## P6/mmm TaB2(0001)/I-42m Cu2WS4(001) interface
r2SCAN+rVV10 results
remark: this method failed a lab check: work of separation
work of separation: 2.30 J/m²